Simulation summary

When K2LiPuBr6 (P21/c) is calculated with r²SCAN+rVV10, the μ_0M_s is 0.19 T.
When Co4CuZr (F-43m) is calculated with r2SCAN, the μ_0M_s is 0.86 T and the P(EF) is -58 %.
When Y4Mg3Co (P4/mmm) is calculated with r2SCAN, the μ_0M_s is 0.008 T and the P(EF) is 2 %.
When Al2FePd8 (C2/m) is calculated with r2SCAN, the μ_0M_s is 0.28 T and the P(EF) is -30 %.
When Ca7Sr6 (R-3m) is calculated with r2SCAN, the μ_0M_s is 0.010 T and the P(EF) is 14 %.
We ran r2SCAN on As2CeGdNi2 (P-3m1) and found that its μ_0M_s is 0.83 T and its P(EF) is 60 %.
We ran r²SCAN+U on CrO24P6Ti5 (P1) and found that its μ_0M_s is 0.053 T.
When Ca7Ge6 (Pnma) is calculated with r2SCAN, the μ_0M_s is 0.018 T and the P(EF) is -33 %.